Crystal	Functional	Remark	Result
non-crystalline SiC:H (58 at.% Si, 20 at.% C and 22 at.% H, 1.937 g/cm3)	r2SCAN+rVV10	a learned potential made the glass	Young's modulus 76.871 GPa; mean bond length 2.139 Å; formation energy 0.221 eV/atom; pressure -2.102 GPa
non-crystalline SiN₀.₀₇₅ (2.264 g/cm3)	r2SCAN+rVV10	a learned potential made the glass	Young's modulus 115 GPa; mean bond length 2.310 Å; formation energy 0.148 eV/atom; pressure -1.9 GPa
non-crystalline BCN (atomic ratio B:C:N = 5:90:5, 3.127 g/cm3)	r2SCAN+rVV10	a learned potential made the glass	Young's modulus 689 GPa; mean coordination 3.66; mean bond length 1.520 Å; formation energy 0.557 eV/atom; pressure 12 GPa